First-principles data

| formula | space group | case | method | remark | result | observed |
|---|---|---|---|---|---|---|
| tetragonal LaBaS2F | #129 | - | r2SCAN+rVV10 | - | electron band mass 0.51 mₑ | - |
| orthorhombic In2Sr3Ge (010) surface | #63 | - | r2SCAN+rVV10 | - | vacuum work function 2.60 eV | - |
| Bi2Se3 | P21/m | - | r2SCAN+rVV10 | - | elastic constant C44 17.3 GPa; elastic constant C55 12.8 GPa; elastic constant C66 11.9 GPa; elastic constant C15 0.5 GPa; elastic constant C25 1.7 GPa; elastic constant C35 5.8 GPa | - |
| Nowotny–Juza lithium zinc phosphide | - | - | WC | - | calculated Eg 1.23 eV | band gap 2.04 eV (direct) |
| tetragonal CuMgCa5 | #123 | - | r²SCAN | - | ρ × λ (worst axis) 24.8 ×10⁻¹⁶ Ω m² | - |
| Fe5Pt | Cmmm | - | r²SCAN | - | net magnetic moment μ 2.44 μB/atom | - |
| orthorhombic HgTlCl3 | #62 | mobile electrons | HSE06 + SOC | - | thermopower S with 1e+18 carriers/cm³ at 900 K -668 μV K⁻¹; thermopower S with 1e+19 carriers/cm³ at 900 K -470 μV K⁻¹; thermopower S with 1e+20 carriers/cm³ at 900 K -273 μV K⁻¹; thermopower S with 1e+21 carriers/cm³ at 900 K -90 μV K⁻¹ | - |
| tetragonal MnV2 | #139 | - | r²SCAN | The state that began with all its spins parallel has lost its moments, and lies 1.8 meV per spin above this order in r2SCAN, which is far less than parallel spins do in the model. So its spins don't follow the model, and none of these values can be relied on | MFA critical temperature Tc 934 K; Curie–Weiss temperature -3350 K | - |
| orthorhombic Ga4LaNaS8 | #70 | antisite lanthanum on the gallium sublattice (La(Ga)), site 32h at 0.09 0.3 0.25, in the growth that favours it most | r2SCAN with HSE06 band edges | - | energy of formation for net charge +2 with the electron chemical potential at the VBM 0.78 eV; energy of formation for net charge +1 with the electron chemical potential at the VBM 0.68 eV; energy of formation for net charge 0 with the electron chemical potential at the VBM 1.75 eV | - |
| hexagonal BaP | #189 | - | HSE06 | - | optical permittivity ε_opt 6.65; real part of the refractive index 2.58; n_max − n_min 0.336; electronic zero-frequency reflectivity R(0) 0.195; optical polarizability 10.3 Å³ per formula unit | - |
| tetragonal BeMgSi2P4 | #82 | vacant silicon site (Va(Si)), site 2d at 0 0.5 0.75 | r2SCAN with HSE06 band edges | - | charge-state transition level (2+/1+) referenced to the VBM 0.50 eV; charge-state transition level (2+/1+) under the CBM 1.47 eV; charge-state transition level (1+/0) referenced to the VBM 0.67 eV; charge-state transition level (1+/0) under the CBM 1.31 eV | - |
| orthorhombic AgLuSe2 | #19 | - | derived from AMSET without the carriers' screening of phonons (r2SCAN's bands fitted to HSE06's, with spin-orbit coupling), and from the phonons' Boltzmann equation (r2SCAN) | - | figure of merit zT at 600 K and optimal hole doping, with κl scaled from its 300 K value 0.285 | - |
| orthorhombic Al4Ag2La | #65 | - | r²SCAN | - | volume-specific absorption cross-section σ_abs/V of a small sphere in H₂O (400–700 nm) 13 μm²/μm³; volume-specific absorption cross-section σ_abs/V of a small sphere in H₂O (700–1350 nm) 3.1 μm²/μm³ | - |
| LaRuRh2Ga4 | R-3m | - | r²SCAN | - | shear elastic modulus 61.3 GPa; elastic modulus 158 GPa; Poisson ratio 0.29; density 8.70 g/cm³; inverse volume compressibility 122 GPa; universal anisotropy factor AU 0.90 | - |
| Sn3Ge3C4 | R3m | - | PET-OMat-S (machine-learned potential) | - | ΔEf 0.86 eV/atom | - |
| orthorhombic Rh4As3 | #62 | - | r2SCAN, Reuss's bound at 300 K | - | Reuss bulk modulus KR at room temperature (r2SCAN) 174.8 GPa | - |